First-principles data

CsRbCa2F6 (space group Fm-3m, No. 225); r2SCAN0; net moment per formula unit: 0.00 μB
FeNiP6 (space group C2/m); r²SCAN; total spin moment: 0.00 μB per formula unit
Ni3Au (space group P63/mmc, No. 194); AM05 (remark: another spin order may be lower); total spin moment per formula unit: 1.46 μB
Bi3WO7 (space group C2, No. 5); r2SCAN+U; net magnetic moment: 0.00 μB per formula unit
hexagonal K3Bi (space group P63/mmc); HSE; net moment per formula unit: 0.00 μB
CoNiAlIn (space group I4/mmm); RPBE (remark: another spin order may be lower); magnetic moment per formula unit: 0.67 μB
U4PS3 (space group R-3m, No. 166); r²SCAN; net magnetic moment: 10.29 μB per formula unit
bismuth sulfoiodide (space group Pmmn, No. 59); r²SCAN; total magnetization: 0.00 μB per formula unit